DFT results

SrP (P-62m) was studied in derived from AMSET without the carriers' screening of phonons (r²SCAN's bands fitted to HSE06's, with spin-orbit coupling), and from the phonons' Boltzmann equation (r²SCAN), where its p-type zT_max at 900 K with κ_lat extrapolated from 300 K equals 0.264.